Calculated properties

MnCoPdAu6 (Cm); DFT (r2SCAN) (remark: another spin order may be lower); total magnetic moment: 6.62 μB/formula unit
PrScSi (I4/mmm, #139); r²SCAN+rVV10 (remark: 4f moments left out); magnetic moment: 1.00 μB per formula unit
Ta2Mn4Al3C3 (Cmcm); DFT (r2SCAN); magnetic moment: 0.00 μB/formula unit
InB₃₁N₃₂ (Imm2, #44); HSE06+D3; magnetic moment: 0.00 μB per formula unit
CsIn₂ (Pm3̄m, #221); DFT (r2SCAN); total spin moment: 0.00 μB/formula unit
Hf₂VS₄Te₂ (P3m1, #156); r²SCAN+D3(BJ) (remark: another spin order may be lower); total spin moment: 1.23 μB per formula unit
ZrTa2C (Cmmm); DFT (r2SCAN); net magnetic moment: 0.00 μB/formula unit
alpha-VO(SO4) (P4/n); r²SCAN+U+rVV10 (remark: the magnetic order is undecided); total magnetic moment: 1.00 μB per formula unit
Cs₂InTiCl₆ (Immm, #71); r²SCAN+U+rVV10; magnetic moment per formula unit: 0.00 μB
USn (R-3m); DFT (PBEsol) (remark: another spin order may be lower); net magnetic moment per formula unit: 2.11 μB
NaLi₂Cl₃ (Cmc2₁, #36); DFT (r2SCAN); magnetic moment: 0.00 μB per formula unit
MgHfVN₃ (C2/m, #12); DFT (r2SCAN); total spin moment per formula unit: 0.00 μB
LiICl2 (R-3m); r²SCAN+rVV10; net magnetic moment: 0.00 μB/formula unit
LaSbFe₂O₆ (R32, #155); DFT (r2SCAN) (remark: another spin order may be lower); magnetic moment: 8.82 μB/formula unit
Cs4Mg3GeI12 (R-3m); r²SCAN+rVV10; magnetic moment per formula unit: 0.00 μB
NaYZn(SO₄)₃ (R3c, #161); DFT (r2SCAN); net magnetic moment: 0.00 μB per formula unit